Calculated properties

Crystal, Space group, Case, Theory, Remark, Result
cubic zirconium oxysulfide, -, antisite S on the O sublattice (S_O), r2SCAN with HSE06 band edges, further charges may be stable, transition level above valence band (+4/+2) 0.44 eV; transition level below conduction band (+4/+2) 3.10 eV; transition level above valence band (+2/+1) 0.79 eV; transition level below conduction band (+2/+1) 2.75 eV; transition level above valence band (+1/0) 0.85 eV; transition level below conduction band (+1/0) 2.69 eV
epsilon-Ag2V4O11, C2/m, interstitial V, DD-RSH-CAM, -, transition level above valence band (+5/+4) 0.83 eV; transition level below conduction band (+5/+4) 1.99 eV